Calculations on HfZrTi2O8 in P422, no. 89 with PET-OMAD-S (machine-learned potential) yield an atomic volume of 10.3 Å³/atom.